MgZnSSe in P-4m2 / PET-OMAD-S (machine-learned potential) / cell volume 179.8 Å³ / number of formula units Z 2
Ag2NiY3 in P4/mmm / PBEsol / conventional cell volume (Z = 1) 128.4 Å³ / volume per atom 21.40 Å³
Au2In3Sn in R3m / PET-OMAD-S (machine-learned potential) / cell volume V (hexagonal axes, Z = 3) 425.4 Å³
L10 NiPt / r2SCAN / cell volume (2 atoms) 26.24 Å³
N2TaTi in P-3m1 / PBEsol / unit cell volume (4 atoms) 40.51 Å³ / volume per atom 10.13 Å³
EuGe2-type BaSi2 / HSE06 / unit cell volume 76.22 Å³ / number of formula units Z 1
AuCuF6 in R-3 / LDA / cell volume V (hexagonal axes, 24 atoms) 302.4 Å³
fcc Ar / r²SCAN+D3(BJ) / unit cell volume (4 atoms) 141.9 Å³
ThCr2Si2 in I4/mmm / PBE / cell volume (10 atoms) 174.5 Å³ / volume per atom 17.45 Å³
spinel CuS4Zr2 / r2SCAN / cell volume V 1126 Å³ / number of formula units Z 8 / volume per atom 20.10 Å³
spinel ZnGa2O4 in Fd-3m / r²SCAN+D3(BJ)-ATM / unit cell volume (Z = 8) 574.5 Å³
Nb2Ni3 in I4/mmm / r2SCAN / cell volume V 135.3 Å³ / number of atoms in the cell 10 / volume per atom 13.53 Å³
Sr2ZrSnO6 in I4/m / rigid-ion Morse (force field) / cell volume 275.0 Å³ / number of atoms in the cell 20
GaIn3N4 in Pc / PET-OMat-S (machine-learned potential) / volume of the unit cell 238.5 Å³ / number of formula units Z 2
PdTi2Zr in P4/mmm / r2SCAN / conventional cell volume (Z = 1) 70.80 Å³ / volume per atom 17.70 Å³
LaN3 in Fmmm / PBE / unit-cell volume 593.9 Å³ / number of atoms in the cell 32 / volume per atom 18.56 Å³
Tl3YAc2Te6 in C2/m / r²SCAN+rVV10 / unit cell volume (24 atoms) 908.2 Å³
AsLiSr in P4/nmm / PBEsol / cell volume 137.5 Å³ / number of atoms in the cell 6 / volume per atom 22.92 Å³
LuBiO3 in R3c / r²SCAN+rVV10 / conventional cell volume (hexagonal axes) 446.7 Å³ / number of formula units Z 6
O6Rb12W in R-3 / r2SCAN / conventional cell volume (hexagonal axes, 57 atoms) 2513 Å³
HgO7Zn6 in P63 / HSE06 / cell volume (28 atoms) 352.8 Å³ / volume per atom 12.60 Å³
Ba3Cu2O5 in Immm / r2SCAN / cell volume V 324.8 Å³ / number of atoms in the cell 20
CuRh2Ta in Fm-3m / r²SCAN+D3(BJ) / volume of the conventional unit cell 223.5 Å³ / number of formula units Z 4
MoO9Re2 in P-3m1 / optB88-vdW / unit cell volume 163.9 Å³ / number of formula units Z 1